Calculated properties

With r²SCAN, we obtain for Co5Mn6Rh (Immm) an electron occupation of the 3d subshell per manganese atom of 5.7, a centroid of the occupied Mn 3d PDOS (E_F = 0) of -2.15 eV, an electron occupation of the 3d subshell per cobalt atom of 7.9, a centroid of the occupied Co 3d PDOS (E_F = 0) of -1.77 eV, an electron occupation of the 4d subshell per rhodium atom of 8.4 and a centroid of the occupied Rh 4d PDOS (E_F = 0) of -3.03 eV.